Calculated properties

- 9M-barium iridate (BaIrO3): r2SCAN meta-GGA energy above hull 11 meV/atom, cohesive energy 5.35 eV/atom, states at Fermi level 0.31 per eV per atom, unenhanced Sommerfeld coefficient 3.65 mJ/(mol K²), density 8.94 g/cm³, formation energy with spin-orbit coupling -1.835 eV/atom [expt.: BaIrO3 (3C): Sommerfeld coefficient 6.85 mJ/(mol K²) (low-temperature specific heat); BaIrO3 (5H, C2/m): density 9.08 g/cm³ (crystallographic density)]
- tetragonal La-Ni-Pt-Zn compound La2NiPt3Zn4 (P-4m2): r2SCAN meta-GGA energy above hull 55 meV/atom, cohesive energy 4.29 eV/atom, states at Fermi level 0.42 per eV per atom, unenhanced Sommerfeld coefficient 10.0 mJ/(mol K²), density 10.49 g/cm³, formation energy with spin-orbit coupling -0.732 eV/atom